## NbGeSb (P4/nmm)
r2SCAN results
formation enthalpy: -0.37 eV per atom

## K$_{2}$Li$_{4}$Cu$_{9}$Si$_{5}$ (P4/nmm, tetragonal), element: K
a learned potential, harmonic, on a structure that the potential relaxed and DFT didn't results
lowest Γ-point optical phonon frequency from a machine-learned potential (negative if imaginary): 22 cm⁻¹
highest zone-centre mode wavenumber from an ML force field neglecting LO/TO splitting: 459 cm⁻¹
lowest vibrational wavenumber among modes that double the unit cell (machine-learned force field, negative when imaginary): -5 cm⁻¹
highest phonon wavenumber calculated with a machine-learning force field: 467 cm⁻¹

## CsCeTe$_{4}$ (P4/nbm, tetragonal), face: (0 0 1)
a learned potential, on slabs that it relaxed and DFT didn't results
area-weighted surface energy of the Wulff shape (MLIP-relaxed slabs, no DFT relaxation): 0.41 J/m^2
fractional contribution of the dominant facet family to the Wulff surface area, using MLFF-relaxed rather than DFT-relaxed slabs: 39 %
equilibrium crystal shape (ECS) flatness (slabs relaxed by ML potential, not DFT): 1.23
elongation of the equilibrium crystal shape from slabs relaxed with a machine-learned potential rather than DFT: 1
Wulff shape sphericity (MLIP-relaxed slabs, no DFT relaxation): 0.91
A({001})/A$_{total}$ in the Wulff construction (slabs relaxed by MLIP only, not DFT): 26 %

## ZrTa$_{5}$B$_{4}$ (Amm2, orthorhombic)
PBE results
volumetric mass density: 13.22 g cm⁻³
signed distance to the hull of all other phases (positive above): 38 meV per atom
E$_{coh}$: 7.82 eV per atom
electronic density of states at the Fermi level N(E$_{F}$): 0.36 per eV per atom

## WTaC (R3m, rhombohedral)
SevenNet-l3i5 (machine-learned potential) results
formation enthalpy: -0.24 eV per atom

## Nb$_{3}$PdAu (I4mm, tetragonal)
r2SCAN results
volumetric mass density: 11.23 g cm⁻³
signed distance to the hull of all other phases (positive above): -6 meV per atom
E$_{coh}$: 5.61 eV per atom
electronic density of states at the Fermi level N(E$_{F}$): 0.52 per eV per atom

## tetragonal Na$_{3}$SbS$_{4}$
HSE06 results
theoretical VBM–CBM gap: 3.10 eV

## NbO$_{2}$(OCN) (P2$_{1}$, monoclinic)
r2SCAN, of the electrons alone results
real part of the refractive index: 1.929
birefringence: 0.265

## rock-salt LaSb (Fm-3m)
PBEsol results
remark: without LO-TO splitting
highest phonon wavenumber at q = 0 (without LO–TO splitting): 126 cm⁻¹

## Li$_{7}$BiO$_{6}$ (R3m, rhombohedral)
r2SCAN results
effective hole mass m$_{h}$* along the direction of largest mass: 5.73 m_0
energy separation between the highest and second-highest valence bands at the VBM k-point: 0.38 eV
minimum interband spacing to the next-higher band over near-edge electron states: 3.33 eV
minimum VB1–VB2 splitting over states near the VBM: 0.26 eV
energy separation between the CBM and the opposite-spin conduction band edge: 0.00 eV
energy separation between the VBM and the opposite-spin valence band edge: 0.00 eV

## LiMoSiAs (P4/nmm, tetragonal)
PBEsol with the coupling to phonons results
electronic specific heat coefficient γ: 2.99 mJ/(mol K²)

## NbSe (P-6m2, hexagonal)
PBEsol results
formation enthalpy: -0.67 eV per atom